Simulation summary

Q: What does HSE03 give for YC [No. 63]?
A: The unit-cell volume (8 atoms) is 128.2 Å³ and the volume per atom is 16.02 Å³.

Q: What does HSE give for Rh4Sb4SeS3 [R3]?
A: The unit-cell volume (hexagonal axes) is 668.0 Å³ and the number of atoms in the cell is 36.

Q: What does r²SCAN give for K3ZrBBr10 [R3c]?
A: The unit-cell volume (hexagonal axes, 90 atoms) is 3317 Å³.

Q: What does rSCAN give for LaPd<sub>5</sub> [No. 191]?
A: The cell volume V is 110.5 Å³ and the number of atoms in the cell is 6.

Q: What does PET-MAD-S 1.6 (machine-learned potential) give for Cd<sub>2</sub>Pb<sub>3</sub>SnS<sub>6</sub> [No. 156]?
A: The unit cell volume is 288.9 Å³ and the number of formula units Z is 1.

Q: What does r2SCAN+rVV10 give for BaIn2Sb2 [P-6m2]?
A: The conventional cell volume is 176.5 Å³ and the number of formula units Z is 1.

Q: What does GGA-PBE give for inverse spinel Cd2SnO4 [Imma]?
A: The unit-cell volume (28 atoms) is 410.7 Å³ and the volume per atom is 14.67 Å³.

Q: What does r²SCAN give for chalcopyrite ZnSnAs<sub>2</sub>?
A: The cell volume V (Z = 4) is 404.7 Å³.

Q: What does r2SCAN+U give for CrAcO3 [Pm-3m]?
A: The cell volume V (5 atoms) is 61.15 Å³.

Task: estimate the HISS result for SrCoS2O8 [C2/m].
Answer: conventional cell volume 315.2 Å³, number of atoms in the cell 24 and volume per atom 13.13 Å³

Task: estimate the DFT-LDA result for Sc<sub>3</sub>GaPb [No. 221].
Answer: cell volume V (Z = 1) 120.0 Å³

Q: What does GGA-PBE give for Tm<sub>3</sub>Ni<sub>3</sub>Pb<sub>4</sub> [No. 220]?
A: The unit cell volume is 890.8 Å³, the number of atoms in the cell is 40 and the volume per atom is 22.27 Å³.

Task: estimate the GGA-PBEsol result for wurtzite InN [No. 186].
Answer: volume of the unit cell 61.58 Å³, number of atoms in the cell 4 and volume per atom 15.40 Å³

Task: estimate the HSE12 result for TaNbTe2 [P-62m].
Answer: cell volume (12 atoms) 251.0 Å³ and volume per atom 20.92 Å³

Q: What does GGA-PBE give for AgAl<sub>3</sub> [No. 221]?
A: The conventional cell volume is 67.80 Å³ and the number of atoms in the cell is 4.

Task: estimate the GGA-PBEsol result for PbSiSn<sub>2</sub> [No. 8].
Answer: volume of the conventional unit cell (Z = 4) 513.2 Å³

Task: estimate the GGA-PBE result for YInSc<sub>2</sub>Al<sub>2</sub>N<sub>6</sub> [No. 5].
Answer: unit-cell volume 272.7 Å³ and number of formula units Z 2

Q: What does GGA-PBEsol give for In [No. 176]?
A: The cell volume (12 atoms) is 327.8 Å³ and the volume per atom is 27.32 Å³.

Q: What does r²SCAN give for TiIn<sub>2</sub> [No. 65]?
A: The unit cell volume is 242.9 Å³ and the number of formula units Z is 4.

Q: What does r2SCAN+rVV10 give for GeP [R3m]?
A: The unit cell volume (hexagonal axes) is 263.0 Å³ and the number of atoms in the cell is 12.

Task: estimate the r²SCAN result for MnAuZn [Pnma].
Answer: unit cell volume (Z = 4) 186.5 Å³ and volume per atom 15.54 Å³

Task: estimate the r²SCAN result for LiMgIn [P3m1].
Answer: unit-cell volume 61.98 Å³, number of atoms in the cell 3 and volume per atom 20.66 Å³

Task: estimate the r2SCAN+rVV10 result for Mg2PdO4 [P4122].
Answer: cell volume V (Z = 4) 302.4 Å³

Q: What does HISS give for rock-salt TiC?
A: The unit cell volume is 79.07 Å³ and the number of atoms in the cell is 8.